Simulation summary

When CaPbP (P-6m2) is calculated with AM05, the unit-cell volume (3 atoms) is 78.67 Å³.
We ran DFT-PBE on cobalt disilicide (No. 64) and found that its cell volume (24 atoms) is 303.3 Å³.